Calculated properties

SnZrO₄ (space group I4₁md, no. 109)
functional: MS1
volume of the unit cell (Z = 4): 303.6 Å³

wurtzite AlSb (space group P63mc)
functional: GGA-PBEsol
volume of the unit cell (Z = 2): 116.5 Å³
volume per atom: 29.11 Å³

BaRa₂Te₃ (space group P-3m1, no. 164)
functional: HSE06
volume of the unit cell: 276.8 Å³
number of atoms in the cell: 6
volume per atom: 46.13 Å³

HfGaAl (space group P4/nmm)
functional: MACE-MPA-0 (machine-learned potential)
volume of the unit cell (6 atoms): 104.6 Å³

NaCr2H6 (space group Fm-3m)
functional: r²SCAN
volume of the unit cell: 358.9 Å³
number of formula units Z: 4

Hf₇RhBaO₁₆ (space group R3, no. 146)
functional: r²SCAN0
volume of the unit cell (hexagonal axes, Z = 3): 929.2 Å³

MnAgAs (space group P4/nmm, no. 129)
functional: GGA-PBE
volume of the unit cell: 104.3 Å³
number of atoms in the cell: 6
volume per atom: 17.39 Å³

ZnO (space group P4/nmm)
functional: PBE+D3(BJ)
volume of the unit cell (4 atoms): 53.79 Å³